Calculated properties

compound; space group; functional; remark; total spin moment per formula unit [μB]
BaSrCrNbO₆; F-43m; rSCAN; not the ground state; 3.0
Cs₃FeSe₃; P-1; r2SCAN+rVV10; -; 0.00
Na₂KVF₆; Fm-3m; RPBE; another spin order may be lower; 2.0
CsLa3Ni8Ge8; P2/c; r2SCAN; -; 0.00
Ca2Al3Ge; Cm; r2SCAN; -; 0.00
Ba₂Mg₂MnF₁₀; C2/m; PBE+U; -; 0.00
Ta2GaN; P63/mmc; PBEsol; -; 0.00
Mg₂Ga₂Se₄S; P-3m1; rev-vdW-DF2; -; 0.00
AgCu15InB15S32; P-4; B3LYP; -; 0.00
Hf5WCo4; P4/mmm; r2SCAN; another spin order may be lower; 3.43
Ca₃CrN₃; Cmcm; HSE06; other calculations of this phase find no net moment; 1.00
Mn₂AuN; P2₁/m; r2SCAN; -; 0.00